Simulation summary

Q: What does PBE give for C7Si [P-43m, No. 215]?
A: The unit cell volume (8 atoms) is 55.47 Å³.

Task: estimate the HSEsol result for CoRu3Sn8 [P422].
Answer: unit cell volume 221.4 Å³ and number of atoms in the cell 12

Task: estimate the r²SCAN result for O3Sr4 [C2/m, No. 12].
Answer: unit cell volume 3377 Å³ and number of atoms in the cell 154

Task: estimate the HSE06 result for BiO6Sr2Ta [R3, No. 146].
Answer: cell volume (hexagonal axes) 456.3 Å³, number of atoms in the cell 30 and volume per atom 15.21 Å³

Task: estimate the PBEsol result for Ca4Sn2N [I41/amd].
Answer: cell volume 668.3 Å³ and number of atoms in the cell 28

Task: estimate the r2SCAN+U result for Sr2YFe2AlO7 [Ima2].
Answer: unit-cell volume 696.3 Å³ and number of atoms in the cell 52

Q: What does r2SCAN+rVV10 give for Ag3FrP2Rb2 [R-3m, No. 166]?
A: The cell volume (hexagonal axes) is 693.8 Å³ and the number of atoms in the cell is 24.

Q: What does r²SCAN give for BaTeO3 [P21/m]?
A: The unit cell volume is 187.5 Å³ and the number of formula units Z is 2.

Task: estimate the GFN1-xTB (tight binding) result for AlIn3P3Sb [R3m, No. 160].
Answer: volume of the conventional unit cell (hexagonal axes) 617.3 Å³ and number of formula units Z 3

Q: What does MACE-MPA-0 (machine-learned potential) give for O6Pb2SnZr [Pmm2, No. 25]?
A: The unit-cell volume (Z = 1) is 147.3 Å³ and the volume per atom is 14.73 Å³.

Task: estimate the PET-OMat-S (machine-learned potential) result for AlFeO3 [R32, No. 155].
Answer: unit-cell volume (hexagonal axes, Z = 6) 289.2 Å³

Task: estimate the PBEsol result for CuGe2Ti [P4/nmm, No. 129].
Answer: volume of the unit cell 116.4 Å³ and number of formula units Z 2

Q: What does r²SCAN give for Ag4Cd2GeS8Si [Pm, No. 6]?
A: The cell volume is 361.5 Å³, the number of formula units Z is 1 and the volume per atom is 22.59 Å³.

Q: What does OFR2 give for AsGa2InN2 [P3m1, No. 156]?
A: The unit cell volume is 97.10 Å³ and the number of formula units Z is 1.

Q: What does r²SCAN give for IrMg2O4 [P2/m, No. 10]?
A: The cell volume is 762.3 Å³ and the number of atoms in the cell is 77.

Q: What does r²SCAN give for Hg2Zn5S4Se3 [R3m]?
A: The cell volume (hexagonal axes) is 950.8 Å³ and the number of formula units Z is 3.

Q: What does rVV10 give for C20H14N2 [P-1, No. 2] (remark: doubtful: the cell isn't fully relaxed)?
A: The unit-cell volume is 641.8 Å³ and the number of formula units Z is 2.

Q: What does BKS (force field) give for stishovite (SiO2) [P42/mnm]?
A: The conventional cell volume is 45.75 Å³, the number of formula units Z is 2 and the volume per atom is 7.625 Å³.

Task: estimate the PBEsol result for Ag2Ga2SSeTe2 [P1, No. 1].
Answer: volume of the unit cell 207.7 Å³ and number of formula units Z 1

Q: What does PBE give for HfMg4O8Si [F-43m, No. 216]?
A: The unit-cell volume (56 atoms) is 610.8 Å³.

Task: estimate the r2SCAN+rVV10 result for Ba2Pt [Fm-3m, No. 225].
Answer: unit cell volume 437.6 Å³ and number of atoms in the cell 12

Task: estimate the HSE06 result for NbO7Y3 [C222_1, No. 20].
Answer: volume of the conventional unit cell (Z = 4) 582.6 Å³ and volume per atom 13.24 Å³

Task: estimate the PBEsol result for Ac2BrH2P [P-3m1, No. 164].
Answer: cell volume V (6 atoms) 128.4 Å³

Q: What does PBE give for BFeMnNi [I-4, No. 82]?
A: The unit cell volume is 299.5 Å³ and the number of atoms in the cell is 32.